First-principles data

HSE06 hybrid DFT gives Ti<sub>2</sub>MnPt<sub>2</sub>CoAl<sub>2</sub> (space group C222) (P-4m2 order) a net moment of 0.25 μB per atom.

r2SCAN meta-GGA predicts that the (112) face of MnGe<sub>2</sub> (space group I4/mcm) has a surface energy of 1.01 J/m².

r2SCAN meta-GGA predicts that Ti<sub>3</sub>Fe<sub>8</sub>Pt (space group P3m1) has a shear modulus of 78.7 GPa, a Young's modulus of 202 GPa, a Poisson ratio of 0.28, a density of 8.27 g/cm³, a hydrostatic bulk modulus of 154 GPa and a universal anisotropy index of 0.24.

r2SCAN + SOC predicts that positive charge carriers (holes) in monoclinic In2ThBr6 (space group #15) has a highest power factor over relaxation time (300 K) of 11 ×10¹⁰ W/(m K² s).